First-principles data

* Mn3Fe2Sn(PO4)6 (#1): r2SCAN+U energy above hull (E_hull) 70 meV per atom, D_calc 3.66 g cm⁻³, formation enthalpy with spin-orbit coupling -2.225 eV per atom
* RhPt6Cu (P4/mmm): r²SCAN magnitude of the Rh spin magnetic moment with spin-orbit coupling 0.84 Bohr magnetons, magnitude of the Pt spin magnetic moment with spin-orbit coupling 0.17 Bohr magnetons, spin contribution to the total magnetic moment with SOC 1.78 μB per formula unit
* Mg2ZnAl (#8): r²SCAN electric field gradient V_zz at Zn 0.63 ×10²¹ V/m², (V_xx − V_yy)/V_zz at the Zn site 0.26, Zn quadrupolar coupling magnitude 1.87 MHz, highest nuclear quadrupole resonance frequency of zinc 0.552 MHz, electric field gradient V_zz at Al -0.67 ×10²¹ V/m², (V_xx − V_yy)/V_zz at the Al site 0.34
* melt-quenched amorphous Ge11Se52Te37: r2SCAN with HSE06's shift (remark: a learned potential made the glass) index of refraction at 1550 nm 3.392